Q: What does v2-sregTM give for tetragonal BaO₄W (+3% (001) biaxial strain)?
A: The computed bandgap energy is 4.89 eV.

Q: What does r2SCAN give for RaLuSi4N7 (P63mc)?
A: The NN Si–N separation is 1.71 Å, the NN Lu–N separation is 2.30 Å and the NN Ra–N separation is 3.00 Å.

Q: What does r2SCAN give for Mn2Co2RhPtAl2 (P-4m2)?
A: The total DOS at the Fermi energy calculated with SOC is 0.30 per eV per atom and the cohesive energy E_c including the spin-orbit interaction is 4.80 eV atom⁻¹.

Q: What does r2SCAN give for tetragonal AsCa₂Pd₄Sn₃ (#115)?
A: The real relative permittivity (n² − k²) at 633 nm is -9.6 and the imaginary relative permittivity (2nk) at 633 nm is 9.5.

Task: estimate the HSE06 + spin-orbit coupling result for orthorhombic Ag₂CdS₂Se₂Si (#42).
Answer: intrinsic Seebeck coefficient at 900 K with DOS scattering -852 uV/K

Task: estimate the r²SCAN+U result for the (103) surface of tetragonal Cu₂O₄Zr (#88).
Answer: surface energy γ 1.69 J m-2

Q: What does r2SCAN give for La2Ir3AgGe4 (P-4m2)?
A: The rigidity modulus is 38.3 GPa, the elastic modulus is 105 GPa, the Poisson ratio (ν) is 0.38, the ρ is 10.8 g/cm3, the bulk modulus is 140 GPa and the A^U is 1.8.

Task: estimate the r²SCAN with HSE06 band edges result for V on Sn's site in tetragonal SrSnO3 (I4/mcm).
Answer: (+/0) level relative to the valence band maximum 2.54 eV, donor ionization energy (+/0) 0.94 eV, acceptor ionization energy (0/-) 3.38 eV and (0/-) level's depth below the conduction band minimum 0.09 eV

Task: estimate the r²SCAN+rVV10 and r²SCAN result for tetragonal Ba₄P₂Pd (#122).
Answer: largest squared electromechanical coupling factor for thickness-shear vibration 0.2 %, maximum e_31,f 0.28 C m⁻² and maximum energy harvesting figure of merit 0.29 GPa

Task: estimate the r2SCAN result for orthorhombic AgAu₃Ca (#63).
Answer: total DOS at the Fermi energy calculated with SOC 0.27 per eV per atom

Q: What does r2SCAN give for rhombohedral Ba₂NdO₆Sb (#148) (T = 300 K)?
A: The median mean free path of heat carriers is 1.7 nm, the median speed of heat-carrying phonons is 1.9 km s⁻¹ and the median relaxation time of heat-carrying phonons is 0.93 ps.

Q: What does HSE06 give for monoclinic BaCoNbO₅ (#15)?
A: The largest magnitude of the magnetisation integrated over one Co-centred atomic sphere is 2.93 μ_B and the largest magnitude of the magnetisation integrated over one O-centred atomic sphere is 0.18 μ_B.

Q: What does r2SCAN give for BaCaCuGeSi2 (Fmmm)?
A: The NN Cu–Si separation is 2.30 Å, the NN Ge–Si separation is 2.44 Å, the NN Ca–Ge separation is 3.27 Å and the NN Ba–Ge separation is 3.37 Å.

Q: What does r²SCAN+U+rVV10 give for monoclinic F₁₃O₂V₃ (#11)?
A: The rigidity modulus is 8.7 GPa and the elastic modulus is 22.1 GPa.

Task: estimate the r2SCAN result for Ti3N (R-3m).
Answer: atomic volume 13.7 Å^3/atom

Q: What does r²SCAN+rVV10 give for hexagonal Cs₆GaK₃Sb₄ (#194)?
A: The mean force-constant self-term for Cs is 22 N/m, the mean force-constant self-term for K is 27 N/m, the mean force-constant self-term for Ga is 93 N/m and the mean force-constant self-term for Sb is 54 N/m.

Q: What does BEEF-vdW give for the point defect Pd_Cu (next to 6 Hf and 3 Zn) in trigonal CuHfZn (#157) (substituted fraction x = 1/9)?
A: The DOS near E_F (about ±0.4 eV) is 0.651 states/eV per atom.

Task: estimate the LDA result for orthorhombic ordered In₀.₂₅Al₀.₇₅P (#38) (at 1.5 GPa).
Answer: atomic volume 20.8 Å^3/atom

Q: What does r2SCAN give for orthorhombic AlAs₃Ga₂InSb (#38)?
A: The ρ is 5.063 g/cm3, the nearest-neighbor distance averaged over all atoms is 2.529 Å, the a is 4.158 Å, the cell length b is 8.367 Å, the unit-cell parameter c is 11.84 Å and the average distance d_avg from In to the 4 nearest atoms is 2.649 Å.

Q: What does HSE06 give for Zr2WSi2 (P4/mbm) (remark: doubtful: it includes the strain energy of another functional's geometry)?
A: The E_form is -0.83 eV atom⁻¹.

Task: estimate the SCAN result for monoclinic CSi₄Ta₂Zr₄ (#12).
Answer: DOS near E_F (about ±0.4 eV) 0.416 states/eV per atom

Q: What does r2SCAN give for TiTa2C3 (Immm)?
A: The rigidity modulus is 230 GPa and the elastic modulus is 556 GPa.

Task: estimate the r²SCAN0 result for hexagonal ILiO₃ (#173) (remark: of the electrons alone, at long wavelengths).
Answer: optical refractive index 1.77 and double refraction 0.122
Experimentally, it has a refractive index of 1.86 (single crystal) and a size of the birefringence of 0.15 (α, single crystal, approximate, no - ne).

Task: estimate the r²SCAN+rVV10 result for monoclinic ZnF₂·2H₂O (#12).
Answer: hull distance 2 meV per atom, energy of cohesion 3.65 eV atom⁻¹ and ρ 3.19 g/cm3